Calculated properties

Formula & Symmetry & Theory & HSE06 band-gap energy (SOC included) [eV] & Valence-band-edge spin splitting calculated with HSE06 [meV] & HSE06 spin-splitting energy ΔE at the CBM [meV] & HSE06 VBM valley splitting [meV] & HSE06+SOC band gap indirectness (E_dir − E_g) [eV] \\
\hline
Tl3S2 & P21 & HSE06 with spin-orbit coupling & 1.56 & 5 & 60 & 0.000 & 0.11 \\